formula & space group & case & method & remark & substitutional energy [eV] \\
\hline
ordered Ga$_{0.75}$Al$_{0.25}$Sb & Amm2 & substitutional Te on the Sb site (TeSb) (next to 4 Ga), sublattice concentration 1/16 & GGA-PBEsol & doubtful & 0.3 \\